First-principles data

| Formula | Space group | System | Method | Vacuum work function [eV] |
|---|---|---|---|---|
| intermetallic V<sub>8</sub>Zn (110) surface | I4/mmm | V<sub>2</sub>Zn termination above 3 V | r2SCAN | 4.40 |
| intermetallic Zr<sub>2</sub>Nb<sub>4</sub>Fe<sub>7</sub> (01-18) surface | R-3m | - | r2SCAN | 3.66 |